| Crystal | Symmetry | Method | Valence-band spin-splitting energy [meV] | Linear spin-splitting coefficient for holes [eV Å] | Spin splitting Δ_CB [meV] | SOC-induced spin-splitting parameter α (conduction band) [eV Å] |
|---|---|---|---|---|---|---|
| Ag5 F8 In1 | C2/m, #12 | r2SCAN + spin-orbit coupling | 0.00 | 0.00 | 0.00 | 0.00 |